Calculated properties

- Co₃AsO₈ in C2/m: r2SCAN+U shifted to the HSE06 gap refractive index at long wavelengths 2.50, electronic permittivity 6.24, refractive index at 589 nm 2.73, birefringence at long wavelengths 0.160, birefringence at 589 nm 0.225, onset of direct absorption at 1 per μm 2.66 eV
- LiBiSnTe3 in P3m1: r2SCAN shifted to the HSE06 gap + spin-orbit coupling refractive index at long wavelengths 5.62, electronic permittivity 31.6, refractive index at 589 nm 4.60, birefringence at long wavelengths 0.741, birefringence at 589 nm 0.656, onset of direct absorption at 1 per μm 0.32 eV